Simulation summary

[DD-r2SCANH] scheelite-type scandium phosphate: DD-r2SCANH minimum direct gap minus fundamental gap = 0.12 eV
[r2SCAN+U] Rb2GaCrF6 (space group Fm-3m): enthalpy of formation = -2.8 eV atom⁻¹
[r²SCAN] monoclinic FeNiSbAs (011) (space group P2₁/m, no. 11): specific surface energy = 0.8 J/m^2
[r²SCAN] a-Hf₀.₇Sr₀.₃O₁.₇ on a SiGe substrate (remark: a learned potential made the glass; this method failed its lab check): ρ (insulator) = 7.397 g/cm3, optical dielectric constant of the insulator = 3.642
[r²SCAN] orthorhombic YNiSi₃ (010) (space group Cmmm, no. 65), 2 Si termination above Ni: specific surface energy = 2.1 J/m^2
[r²SCAN] tetragonal Pt₂CuSn (space group I4/mmm, no. 139): unscreened Drude plasma energy = 7.02 eV, smallest eigenvalue of the unscreened plasma frequency tensor = 5.95 eV, lowest plasmon energy = 14.98 eV, plasmonic figure of merit −ε′/ε″ at 633 nm = 0.04, opaque-surface solar absorptance α_sol = 38 %, visible light transmission (VLT) through a 10 nm film = 33 %
[r²SCAN] tetragonal Sr₂MgPd₃Al₄ (space group P-4m2, no. 115): number of 4d electrons per palladium atom in filled states = 9.4, occupied Pd 4d band center relative to the Fermi level = -3.44 eV, number of 3p electrons per aluminum atom in filled states = 2.4, occupied Al 3p band center relative to the Fermi level = -2.32 eV
[PET-MAD-S 1.6 (machine-learned potential)] rhombohedral SnSi₆C₃Ge₄ (space group R3m, no. 160) (remark: without LO-TO splitting): top zone-centre optical mode = 815 cm^-1